Calculated properties

Calculations on Rb<sub>2</sub>CuAuS<sub>2</sub> (C2/m, #12) with r2SCAN+rVV10 yield an enthalpy of formation of -0.84 eV/atom.